Calculated properties

[DFT (r2SCAN)] BaPt4As6 (C2/c): S_vib(50 K) = 38 J/(mol K), S_vib(100 K) = 125 J/(mol K), S_vib(200 K) = 272 J/(mol K), S_vib(298 K) = 371 J/(mol K), S_vib(600 K) = 557 J/(mol K), S_vib(1000 K) = 695 J/(mol K)
[r2SCAN+rVV10] Ba2ZnHfS5 (Cmc21): S_vib(50 K) = 39.6 J/(mol K), S_vib(100 K) = 109.8 J/(mol K), S_vib(200 K) = 225.0 J/(mol K), S_vib(298 K) = 305.1 J/(mol K), S_vib(600 K) = 456.3 J/(mol K), S_vib(1000 K) = 569.7 J/(mol K)
[r2SCAN+rVV10] MnGaSe3 (Cmc21): S_vib(50 K) = 24.5 J/(mol K), S_vib(100 K) = 68.0 J/(mol K), S_vib(200 K) = 136.5 J/(mol K), S_vib(298 K) = 182.5 J/(mol K), S_vib(600 K) = 267.5 J/(mol K), S_vib(1000 K) = 330.5 J/(mol K)
[DFT (r2SCAN)] Ta3Sn (Pm-3n): S_vib(50 K) = 20.8 J/(mol K), S_vib(100 K) = 62.0 J/(mol K), S_vib(200 K) = 120.8 J/(mol K), S_vib(298 K) = 158.8 J/(mol K), S_vib(600 K) = 227.2 J/(mol K), S_vib(1000 K) = 278.0 J/(mol K)